Task: estimate the r2SCAN meta-GGA result for LiNi3Al4 (space group P4/mmm).
Answer: ΔHf -0.5 eV per atom

Q: What does r2SCAN meta-GGA give for Mn₃NiZnAl (space group #156)?
A: The ΔHf is -0.2 eV per atom.

Task: estimate the r2SCAN+U+rVV10 result for BaMnO(BO3) (space group Pnma).
Answer: ΔHf -2.7 eV per atom

Task: estimate the r2SCAN+rVV10 result for ZnIn2Cl4 (space group Pnma).
Answer: ΔHf -1.2 eV per atom

Q: What does GGA-PBEsol give for LiCa (space group #221)?
A: The ΔHf is 0.0 eV per atom.

Q: What does GGA-PBE give for MoCl₃·H₂O (space group #2)?
A: The ΔHf is -0.9 eV per atom.

Q: What does r2SCAN meta-GGA give for KBiTi₂O₆ (space group #99)?
A: The ΔHf is -2.7 eV per atom.

Task: estimate the r2SCAN meta-GGA result for CsLiZrS₃ (space group #63).
Answer: ΔHf -1.7 eV per atom

Task: estimate the r2SCAN+rVV10 result for TmAgTe2 (space group P63mc).
Answer: ΔHf -1.0 eV per atom

Q: What does r2SCAN+rVV10 give for Ruddlesden–Popper Cs₂SnI₂Cl₂ (space group #139)?
A: The ΔHf is -1.6 eV per atom.

Q: What does PET-OMAD-S (machine-learned potential) give for MoNb₂N₃ (space group #187)?
A: The ΔHf is -1.1 eV per atom.

Task: estimate the r2SCAN+rVV10 result for SrSO₄ (space group #31).
Answer: ΔHf -2.4 eV per atom
In experiments on SrSO4 (Pnma), the formation enthalpy is -1453.1 kJ/mol (298 K).

Q: What does r2SCAN+rVV10 give for Ba2ZrTiO6 (space group Fm-3m)?
A: The ΔHf is -3.6 eV per atom.

Task: estimate the GGA-PBEsol result for ThZrB4 (space group P6/mmm).
Answer: ΔHf -0.8 eV per atom

Task: estimate the r2SCAN meta-GGA result for La3Ni2Pd2Zn4 (space group Immm).
Answer: ΔHf -0.5 eV per atom

Q: What does PBE0 give for CaCuP (space group #194)?
A: The ΔHf is -1.0 eV per atom.

Q: What does r2SCAN meta-GGA give for ThRu2SiP (space group P4/mmm)?
A: The ΔHf is -1.1 eV per atom.

Q: What does GGA-PBEsol give for TaV2Co6Ni3 (space group R-3m)?
A: The ΔHf is -0.3 eV per atom.

Task: estimate the r2SCAN meta-GGA result for Lu2RhIr (space group P4/mmm).
Answer: ΔHf -1.0 eV per atom

Task: estimate the GGA-PBE result for Hg4Te3Se (space group P-43m).
Answer: ΔHf -0.2 eV per atom

Q: What does GGA-PBE give for Na3VCl6 (space group P-31c)?
A: The ΔHf is -1.6 eV per atom.

Task: estimate the r2SCAN meta-GGA result for Rb₃Ir₄Te₈ (space group #10).
Answer: ΔHf -0.6 eV per atom

Task: estimate the r2SCAN+rVV10 result for CsRbPt (space group #194).
Answer: ΔHf 0.0 eV per atom

Q: What does r2SCAN meta-GGA give for CsAgPb₃ (space group #107)?
A: The ΔHf is -0.2 eV per atom.

Task: estimate the r2SCAN meta-GGA result for MoCo₂P₃ (space group #187).
Answer: ΔHf -0.6 eV per atom

Q: What does r2SCAN meta-GGA give for SrCu₄Sb₃ (space group #123)?
A: The ΔHf is -0.2 eV per atom.

Q: What does r2SCAN meta-GGA give for Au₂Ga₂Sn (space group #139)?
A: The ΔHf is -0.1 eV per atom.

Task: estimate the r2SCAN meta-GGA result for KCuF₆ (space group #148).
Answer: ΔHf -1.6 eV per atom

Q: What does r2SCAN meta-GGA give for SrIrIn₂ (space group #63)?
A: The ΔHf is -0.5 eV per atom.

Task: estimate the r2SCAN+rVV10 result for Tl3InCl4 (space group R3m).
Answer: ΔHf -1.1 eV per atom

Task: estimate the GGA-PBE result for BaNi3As3 (space group Pm-3n).
Answer: ΔHf -0.5 eV per atom

Task: estimate the r2SCAN+U result for Cr₅F₁₃ (space group #12).
Answer: ΔHf -2.9 eV per atom